With r2SCAN, we obtain for La3Cu4Au2 (C2/m) a Cu–Cu nearest-neighbor distance of 2.42 Å, a Cu–Au nearest-neighbor distance of 2.61 Å and a La–Cu nearest-neighbor distance of 3.12 Å.

Calculations on NbIr7 (Fm-3m) with r2SCAN yield an Ir–Ir nearest-neighbor distance of 2.74 Å and a Nb–Ir nearest-neighbor distance of 2.74 Å.

Calculations on MgRh2Al3 (Cmcm) with r2SCAN yield a Rh–Al nearest-neighbor distance of 2.51 Å and a Mg–Rh nearest-neighbor distance of 2.74 Å.

With r2SCAN, we obtain for LaPdAu2Zn2 (Cmmm) a Zn–Zn nearest-neighbor distance of 2.68 Å, an Au–Zn nearest-neighbor distance of 2.69 Å, a Pd–Zn nearest-neighbor distance of 2.77 Å and a La–Au nearest-neighbor distance of 3.14 Å.

With r2SCAN, we obtain for KTcF6 (P312) a Tc–F nearest-neighbor distance of 1.88 Å and a K–F nearest-neighbor distance of 2.65 Å.

With r2SCAN, we obtain for Ti6AlBi (Amm2) a Ti–Ti nearest-neighbor distance of 2.67 Å, a Ti–Al nearest-neighbor distance of 2.83 Å and a Ti–Bi nearest-neighbor distance of 2.85 Å.

Calculations on Cu2ZnSiTe2S2 (C2) with r2SCAN yield a Si–S nearest-neighbor distance of 2.18 Å, a Cu–S nearest-neighbor distance of 2.30 Å, a Zn–S nearest-neighbor distance of 2.39 Å and a Si–Te nearest-neighbor distance of 2.53 Å.

With r2SCAN+rVV10, we obtain for Cs5H3I2 (C2/m) a Cs–H nearest-neighbor distance of 3.01 Å and a Cs–I nearest-neighbor distance of 3.81 Å.

Calculations on Ir4ZnAl3 (Pmmm) with r2SCAN yield an Ir–Al nearest-neighbor distance of 2.55 Å and an Ir–Zn nearest-neighbor distance of 2.59 Å.

Calculations on ScNpS3 (Cmcm) with r2SCAN yield a Sc–S nearest-neighbor distance of 2.51 Å and a Np–S nearest-neighbor distance of 2.78 Å.

With r2SCAN+rVV10, we obtain for C6H17Ag2N3O5S2 (P21) an Ag–S nearest-neighbor distance of 2.45 Å.

Calculations on Ni4CuSb (C2/m) with r2SCAN yield a Ni–Ni nearest-neighbor distance of 2.49 Å, a Ni–Cu nearest-neighbor distance of 2.52 Å and a Ni–Sb nearest-neighbor distance of 2.56 Å.

Calculations on PdIr5S8 (F-43m) with r2SCAN yield an Ir–S nearest-neighbor distance of 2.29 Å and a Pd–S nearest-neighbor distance of 2.34 Å.

Calculations on Na2TlSbCl6 (R3) with r2SCAN+rVV10 yield a Sb–Cl nearest-neighbor distance of 2.60 Å, a Na–Cl nearest-neighbor distance of 2.71 Å and a Tl–Cl nearest-neighbor distance of 3.12 Å.

With r2SCAN, we obtain for AgMoO3F (P2_1/m) a Mo–O nearest-neighbor distance of 1.69 Å, a Mo–F nearest-neighbor distance of 2.05 Å and an Ag–O nearest-neighbor distance of 2.34 Å.

Calculations on Ag5TeO6 (C2/m) with r2SCAN yield a Te–O nearest-neighbor distance of 1.94 Å and an Ag–O nearest-neighbor distance of 2.26 Å.